Calculated properties

formula  space group  functional  remark  result
copper tantalum niobium sulfide (Cu₆TaNbS₈)  P4̄m2, no. 115  r2SCAN meta-GGA  -  magnetic moment per formula unit 0.00 μB
barium copper americium oxide (Ba₂CuAmO₆)  I4/m, no. 87  r2SCAN+U  -  net moment per formula unit 0.00 μB
chalcopyrite-type ZnSnP₂  -  r2SCAN meta-GGA  -  total magnetic moment 0.00 μB per formula unit
iron niobium oxide (Fe₂Nb₂O₇)  C2/m, no. 12  MVS  other calculations of this phase find no net moment  total spin moment 8.00 μB/formula unit
potassium barium silver telluride (KBa₂Ag₃Te₆)  Pmmn, no. 59  r2SCAN+rVV10  -  net magnetic moment 0.00 μB/formula unit
Co-Fe-Al compound Co₂FeAl  Fm3̄m, no. 225  TM  -  total magnetic moment 5.00 μB/formula unit
lanthanum osmium iridium arsenide (La₄Os₁₂Ir₃As₄₉)  R3̄, no. 148  r2SCAN meta-GGA  -  magnetic moment 0.00 μB/formula unit
Mn-Bi compound MnBi  P6₃/mmc, no. 194  DFT (PBEsol)  -  magnetic moment 3.33 μB/formula unit
Ba2Be3O5  P321  r2SCAN+rVV10  -  total magnetic moment 0.00 μB/formula unit
Y₂Ge₃N₄  P4̄2₁m, no. 113  HSE06 hybrid DFT  -  total magnetic moment per formula unit 0.00 μB
plutonium platinum hydride (PuPtH₆)  R3̄m, no. 166  r2SCAN meta-GGA  -  magnetic moment 0.00 μB/formula unit
CoPtAg2Al4  P4mm  DFT (PBEsol)  another spin order may be lower  total magnetic moment 0.60 μB per formula unit
lithium uranium oxide (LiU₂O₆)  Pnn2, no. 34  r2SCAN+U  -  magnetic moment 1.00 μB per formula unit
barium tantalum arsenide (Ba₂TaAs₃)  Cmcm, no. 63  r2SCAN+rVV10  -  total magnetic moment 0.00 μB per formula unit
LaTeI  Pnma, no. 62  r2SCAN+rVV10  -  total magnetic moment 0.00 μB/formula unit
rutile-type MnF₂  -  rVV10  in its own antiferromagnetic order  magnetic moment per formula unit 0.00 μB
Ag2CuCdCl6  P1  r2SCAN+U  -  total magnetic moment 0.00 μB per formula unit
V-Mn-Sn compound V₃Mn₃Sn₂  Pm, no. 6  DFT (PBE)  doubtful; another spin order may be lower  magnetic moment per formula unit 4.00 μB
Na₂OsO₅(O₂)  P2₁, no. 4  r2SCAN meta-GGA  -  net moment 2.0 μB/formula unit
Sr2WO4(O2)  P21/c  r2SCAN+rVV10  -  total spin moment 0.00 μB per formula unit
VMoS4  P-6m2  BLYP  -  total magnetic moment per formula unit 0.76 μB
CaCu₃Si₄O₁₂  Im3̄, no. 204  B3LYP  -  magnetic moment per formula unit 3.0 μB
Tl2UI4Br2  C2/m  r2SCAN+U  -  net magnetic moment 2.00 μB/formula unit
scandium tungsten boride (Sc₂WB₆)  R3̄m, no. 166  r2SCAN meta-GGA  -  magnetic moment per formula unit 0.00 μB
strontium magnesium tantalum oxide (Sr₃MgTa₂O₉)  P3̄m1, no. 164  r2SCAN+rVV10  -  total spin moment 0.00 μB/formula unit
calcium actinium plutonium oxide (CaAcPuO₆)  P3̄1c, no. 163  r2SCAN meta-GGA  -  total magnetic moment 0.00 μB/formula unit
strontium chromium bismuth oxide (Sr₅Cr₂BiO₁₀)  I4/mmm, no. 139  r2SCAN meta-GGA  -  total magnetic moment 0.02 μB per formula unit
lead zirconium tungsten oxide (Pb₁₅Zr₁₆WO₄₈)  P1, no. 1  r2SCAN meta-GGA  -  total spin moment per formula unit 0.00 μB
thulium telluride (Tm₅Te₈)  C2/m, no. 12  r2SCAN+rVV10  4f moments left out  total spin moment 0.00 μB/formula unit
Rb₃BrF  P3m1, no. 156  optB86b-vdW  -  net magnetic moment 0.00 μB per formula unit
rubidium manganese vanadium oxide (RbMnVO₄)  P6₃, no. 173  r2SCAN+U  -  magnetic moment 0.00 μB per formula unit
hafnium vanadium selenide (Hf₂VSe₆)  R3̄, no. 148  r2SCAN+rVV10  doubtful: the cells may be in different spin or electronic states, so their differences needn't come from the stated change; another spin order may be lower  net magnetic moment 1.12 μB per formula unit